First-principles data

Calculations on Ni5Cu7 [Cmmm] with PBEsol+DMFT yield an electronic heat capacity coefficient γ of 43.64 mJ/(mol K²).
Calculations on GaNi2Fe4Mn [Amm2] with PBEsol+DMFT yield an electronic heat capacity coefficient γ of 101.36 mJ/(mol K²).
Calculations on AlHgNb4C2 [P-6m2] with PBEsol+DMFT yield an electronic heat capacity coefficient γ of 9.832 mJ/(mol K²).
With PBEsol+DMFT, we obtain for V2Ti3N4 [C2/m] an electronic heat capacity coefficient γ of 5.886 mJ/(mol K²).